Simulation summary

SrTb2Se4 in Pnma, #62 / r2SCAN+rVV10 (remark: 4f levels left out) / distance to the convex hull: 0.0 meV per atom / D_calc: 6.20 g cm⁻³; vs expt.: density 6.14 g/cm³ (CaFe2O4 type, X-ray density)
Zn3AsI2Cl in Pm, #6 / r2SCAN+rVV10 / distance to the convex hull: 29 meV per atom / cohesive energy: 2.41 eV atom⁻¹ / D_calc: 4.72 g cm⁻³ / SOC-corrected formation energy: -0.637 eV atom⁻¹